Within DFT-r2SCAN, InGaAl2Bi3As [Cm, no. 8] is found to have a conventional cell volume of 495.8 Å³, a number of atoms in the cell of 16 and a volume per atom of 30.99 Å³.
LaY5As6 [C2/m, no. 12] was studied in r2SCAN+rVV10, where its conventional cell volume (Z = 2) equals 606.7 Å³.
Within DFT-HSE06, GaAl4As4Sb [Imm2, no. 44] is found to have a conventional cell volume (20 atoms) of 480.3 Å³.
LiScTiO4 [Imma, no. 74] was studied in DFT-r2SCAN, where its conventional cell volume (28 atoms) equals 316.1 Å³ and its volume per atom equals 11.29 Å³.
Within DFT-r2SCAN, LaRhSi [P21/c, no. 14] is found to have a conventional cell volume (Z = 4) of 256.0 Å³.
Within DFT-HSE06, AuAlS2 [P42/m, no. 84] is found to have a conventional cell volume (Z = 2) of 235.5 Å³.
Within PET-OMat-S (machine-learned potential), RuWCN [P-6m2, no. 187] is found to have a conventional cell volume (Z = 2) of 82.32 Å³ and a volume per atom of 10.29 Å³.
Within PET-OMat-S+D3(BJ) (machine-learned potential), In2PAs [Cm, no. 8] is found to have a conventional cell volume of 432.3 Å³ and a number of formula units Z of 4.
Within rev-vdW-DF2, Pb2GeBr6 [P-31m, no. 162] is found to have a conventional cell volume (9 atoms) of 302.2 Å³.
SrAg2SnSi [I4mm] was studied in DFT-r2SCAN, where its conventional cell volume (10 atoms) equals 228.0 Å³.
Within r2SCAN+U, V2SbO6 [P42nm, no. 102] is found to have a conventional cell volume (Z = 2) of 190.6 Å³ and a volume per atom of 10.59 Å³.
Within DFT-r2SCAN, Ir2Co5NiGe4 [Fmm2] (remark: doubtful) is found to have a conventional cell volume of 619.6 Å³ and a number of atoms in the cell of 48.
Within DFT-r2SCAN, Rb2HfP2 [Ibam, no. 72] is found to have a conventional cell volume of 684.6 Å³ and a number of atoms in the cell of 20.
CaAu2O6 [P-31m, no. 162] was studied in DFT-r2SCAN, where its conventional cell volume (9 atoms) equals 118.8 Å³.
Within DFT-r2SCAN, LiMn2N2 [R-3m, no. 166] is found to have a conventional cell volume (hexagonal axes, Z = 3) of 147.2 Å³.
Within SevenNet-l3i5 (machine-learned potential), TaIrNi2 [P4/mmm, no. 123] is found to have a conventional cell volume of 53.90 Å³, a number of atoms in the cell of 4 and a volume per atom of 13.48 Å³.
Within BEEF-vdW, MoCu2 [I4/mmm, no. 139] is found to have a conventional cell volume of 80.80 Å³ and a number of atoms in the cell of 6.
Within DFT-PBEsol, AgSc2AsSe2 [I-4m2] is found to have a conventional cell volume (Z = 2) of 321.9 Å³.
Within DFT-r2SCAN, CrSnSe3 [R-3, no. 148] is found to have a conventional cell volume (hexagonal axes, Z = 6) of 712.5 Å³.
AuAg [I41/amd, no. 141] was studied in DFT-r2SCAN, where its conventional cell volume (Z = 4) equals 139.2 Å³ and its volume per atom equals 17.40 Å³.
Cd2ZrCl5 [I4/m, no. 87] was studied in r2SCAN+D4, where its conventional cell volume (Z = 2) equals 472.5 Å³ and its volume per atom equals 29.53 Å³.
Within r2SCANh, Bi3TaO7 [Cmcm, no. 63] is found to have a conventional cell volume of 630.1 Å³ and a number of atoms in the cell of 44.
Within PET-OMat-S (machine-learned potential), TaV2W3C3 [P3m1] is found to have a conventional cell volume (Z = 1) of 110.8 Å³.
monoclinic wolframite scandium orthoniobate was studied in DFT-r2SCAN, where its conventional cell volume (12 atoms) equals 139.7 Å³.